First-principles data

Task: estimate the PBEsol result for Fe2NiPt in #166.
Answer: conventional cell volume (hexagonal axes) 148.1 Å³ and number of atoms in the cell 12